Simulation summary

Calculations on Zn(IO₃)(NO₃) [P3] (wavelength: 800) with at 800 nm, r2SCAN carried to HSE06's gap by Miller's rule yield a largest phase-matched effective d at 800 nm of 2.32 pm/V, a phase-matched d²/n³ at 800 nm of 0.87 pm²/V², a powder-averaged d at 800 nm of 3.72 pm/V and a largest d for like polarisations at 800 nm of 4.79 pm/V.